First-principles data

DFT (r2SCAN) predicts that BaLaCu2O5 [P4/mmm] has a computed band gap of 0.0 eV.
hybrid DFT (HSE06) predicts that CrSbF6 [R-3] (remark: doubtful: it relaxed to a cell whose proportions differ from the given one's by over 8%) has a lowest optical phonon at the zone centre (negative if imaginary) of 58.62 cm⁻¹.
hybrid DFT (HSE06) gives K3Bi2PaO9 [P-3m1] a computed least direct gap of 1.24 eV, a computed band gap with spin-orbit coupling of 1.00 eV and a computed least direct gap with spin-orbit coupling of 1.00 eV.
hybrid DFT (HSE06) gives melt-quenched amorphous 43.9Al2O3–46SiO2–10.1TiO2 (mol%) (remark: a learned potential made the glass) a computed gap with tail states of 4.785 eV.